We ran DFT (PBEsol) on tetragonal CuIr5 (P4/mmm) and found that its cell volume (Z = 1) is 82.23 Å³.